Simulation summary

Ir$_2$TiBa$_3$O$_9$ [P6$_3$/mmc, hexagonal] was studied in r2SCAN meta-GGA, where its elastic constant (C11) equals 243 GPa, its elastic constant (C12) equals 107 GPa, its elastic constant (C13) equals 97.8 GPa, its elastic constant (C33) equals 271 GPa and its elastic constant (C44) equals 57.3 GPa.